Simulation summary

Formula & Symmetry & Functional & Remark & Result \\
\hline
Ca8AuAs5 & I-4 & r²SCAN+rVV10 shifted to the HSE06 gap & - & calculated absorption onset relative to the band gap 0.21 eV; absorption threshold for vertical transitions at α = 10 μm⁻¹ 1.73 eV; α_direct at λ = 589 nm 20 per μm; theoretical maximum power conversion efficiency of a 0.5 μm thick solar cell from direct absorption 24.9 % \\
CsLiPr2S4 & Cmcm & r²SCAN+rVV10 shifted to the HSE06 gap & 4f levels left out & calculated absorption onset relative to the band gap 0.44 eV; absorption threshold for vertical transitions at α = 10 μm⁻¹ 3.46 eV; α_direct at λ = 589 nm 0.00 per μm; theoretical maximum power conversion efficiency of a 0.5 μm thick solar cell from direct absorption 3.7 % \\
WMoTe3Se & No. 187 & r²SCAN+rVV10 shifted to the HSE06 gap & - & calculated absorption onset relative to the band gap 0.74 eV; absorption threshold for vertical transitions at α = 10 μm⁻¹ 1.66 eV; α_direct at λ = 589 nm 34 per μm; theoretical maximum power conversion efficiency of a 0.5 μm thick solar cell from direct absorption 11.4 % \\
U2Ta6O19 & Cmcm & r²SCAN+U shifted to the HSE06 gap & - & calculated absorption onset relative to the band gap 0.11 eV; absorption threshold for vertical transitions at α = 10 μm⁻¹ 5.29 eV; α_direct at λ = 589 nm 0.00 per μm; theoretical maximum power conversion efficiency of a 0.5 μm thick solar cell from direct absorption 11.4 % \\
NaV2O5 & No. 59 & r²SCAN+U shifted to the HSE06 gap & - & calculated absorption onset relative to the band gap 0.00 eV; absorption threshold for vertical transitions at α = 10 μm⁻¹ 1.56 eV; α_direct at λ = 589 nm 0.00 per μm \\
ZrGeSe3S & Cmc21 & r²SCAN+rVV10 shifted to the HSE06 gap & - & calculated absorption onset relative to the band gap 0.40 eV; absorption threshold for vertical transitions at α = 10 μm⁻¹ 2.20 eV; α_direct at λ = 589 nm 9.1 per μm; theoretical maximum power conversion efficiency of a 0.5 μm thick solar cell from direct absorption 21.4 % \\
TcAlGe & I4mm & r²SCAN shifted to the HSE06 gap & - & calculated absorption onset relative to the band gap 0.74 eV; absorption threshold for vertical transitions at α = 10 μm⁻¹ 2.35 eV; α_direct at λ = 589 nm 6.7 per μm; theoretical maximum power conversion efficiency of a 0.5 μm thick solar cell from direct absorption 13.7 % \\
dicopper sulfide & No. 166 & r²SCAN shifted to the HSE06 gap & - & calculated absorption onset relative to the band gap 0.08 eV; absorption threshold for vertical transitions at α = 10 μm⁻¹ 2.16 eV; α_direct at λ = 589 nm 8.1 per μm; theoretical maximum power conversion efficiency of a 0.5 μm thick solar cell from direct absorption 21.3 % \\
rhenium(V) fluoride & No. 15 & r²SCAN+rVV10 shifted to the HSE06 gap & - & calculated absorption onset relative to the band gap 0.13 eV; absorption threshold for vertical transitions at α = 10 μm⁻¹ 3.62 eV; α_direct at λ = 589 nm 0.00 per μm; theoretical maximum power conversion efficiency of a 0.5 μm thick solar cell from direct absorption 4.2 % \\
C8H24MnN2Se10Sn4 & No. 82 & r²SCAN+rVV10 shifted to the HSE06 gap & - & calculated absorption onset relative to the band gap 0.12 eV; absorption threshold for vertical transitions at α = 10 μm⁻¹ 2.83 eV; α_direct at λ = 589 nm 0.00 per μm; theoretical maximum power conversion efficiency of a 0.5 μm thick solar cell from direct absorption 16.8 % \\
MgRuF6 & No. 148 & r²SCAN shifted to the HSE06 gap & - & calculated absorption onset relative to the band gap 0.03 eV; absorption threshold for vertical transitions at α = 10 μm⁻¹ 2.63 eV; α_direct at λ = 589 nm 0.00 per μm; theoretical maximum power conversion efficiency of a 0.5 μm thick solar cell from direct absorption 3.5 % \\
Li2Pb3HfS6 & No. 12 & r²SCAN shifted to the HSE06 gap + SOC & - & calculated absorption onset relative to the band gap 0.51 eV; absorption threshold for vertical transitions at α = 10 μm⁻¹ 2.66 eV; α_direct at λ = 589 nm 0.96 per μm; theoretical maximum power conversion efficiency of a 0.5 μm thick solar cell from direct absorption 16.4 % \\
CsAg5Te3 & No. 136 & r²SCAN+rVV10 shifted to the HSE06 gap & - & calculated absorption onset relative to the band gap 0.26 eV; absorption threshold for vertical transitions at α = 10 μm⁻¹ 1.98 eV; α_direct at λ = 589 nm 13 per μm; theoretical maximum power conversion efficiency of a 0.5 μm thick solar cell from direct absorption 13.6 % \\
Rb3Sr2NpSe6 & No. 12 & r²SCAN+rVV10 shifted to the HSE06 gap & - & calculated absorption onset relative to the band gap 0.32 eV; absorption threshold for vertical transitions at α = 10 μm⁻¹ 1.94 eV; α_direct at λ = 589 nm 13 per μm; theoretical maximum power conversion efficiency of a 0.5 μm thick solar cell from direct absorption 24.5 % \\
RbAgFe2Br8 & P-3 & r²SCAN+U+rVV10 shifted to the HSE06 gap & - & calculated absorption onset relative to the band gap 0.00 eV; absorption threshold for vertical transitions at α = 10 μm⁻¹ 2.57 eV; α_direct at λ = 589 nm 0.00 per μm; theoretical maximum power conversion efficiency of a 0.5 μm thick solar cell from direct absorption 13.0 % \\
PaPuGe2O8 & I-4m2 & r²SCAN shifted to the HSE06 gap & - & calculated absorption onset relative to the band gap 0.05 eV; absorption threshold for vertical transitions at α = 10 μm⁻¹ 1.91 eV; α_direct at λ = 589 nm 2.9 per μm; theoretical maximum power conversion efficiency of a 0.5 μm thick solar cell from direct absorption 23.3 % \\